Simulation summary

Crystal  Symmetry  Theory  Result
Cd2Zn2SnGe3O12  R3  MACE-MPA-0 (machine-learned potential)  unit cell volume (hexagonal axes) 693.3 Å³; number of formula units Z 3; volume per atom 11.55 Å³
O$_6$Sc$_2$SnTi  P2$_1$/m, no. 11  r²SCAN+rVV10  unit cell volume (Z = 2) 269.6 Å³
NV  P6$_3$/mmc, no. 194  PET-OMat-S (machine-learned potential)  unit cell volume (4 atoms) 34.34 Å³; volume per atom 8.586 Å³
ordered Ga$_{0.5}$Al$_{0.5}$P$_{0.625}$As$_{0.375}$  Pmm2, no. 25  GFN1-xTB (tight binding)  unit cell volume (16 atoms) 354.4 Å³
O$_2$Si  C2, no. 5  SevenNet-0+D3(BJ) (machine-learned potential)  unit cell volume 360.9 Å³; number of atoms in the cell 24
Al$_2$AsGaPSb  P1, no. 1  r²SCAN+rVV10  unit cell volume (Z = 2) 284.5 Å³; volume per atom 23.71 Å³
Nb$_2$Ta$_8$Zr  C2/m, no. 12  DFT-r2SCAN  unit cell volume (22 atoms) 406.0 Å³
B$_4$Nb$_3$Ti  Cm, no. 8  r²SCAN+SOC  unit cell volume (Z = 2) 179.3 Å³
wurtzite CdTe  -  DFT-PBEsol  unit cell volume 136.9 Å³; number of atoms in the cell 4; volume per atom 34.23 Å³
hexagonal diamond Sn  P63/mmc  DFT-PBE  unit cell volume 149.2 Å³; number of atoms in the cell 4; volume per atom 37.30 Å³
HgPbSSe  R3m, no. 160  WC  unit cell volume (hexagonal axes) 370.9 Å³; number of formula units Z 3; volume per atom 30.91 Å³
KAuO2  P4/mbm  DFT-r2SCAN  unit cell volume (8 atoms) 128.6 Å³; volume per atom 16.07 Å³